DFT results

compound & space group & method & bulk modulus K [GPa] \\
\hline
Sr2AuAl3 & Fmmm & DFT (r2SCAN) & 44 \\
TiV4Mn5 & P4/mmm & DFT (r2SCAN) & 71 \\
PtCu2Zn4 & I4/mmm & DFT (r2SCAN) & 131 \\
Mg3Zn4Si2 & P-62m & PET-OMAD-S (machine-learned potential) & 72 \\